With r2SCAN, we obtain for Al₂Th [I4₁/amd, #141] a unit-cell volume of 283.2 Å³ and a number of formula units Z of 4.
With r2SCAN, we obtain for Al₃Ga₂Li₅O₁₀ [P1̄, #2] a unit-cell volume of 166.4 Å³ and a number of formula units Z of 1.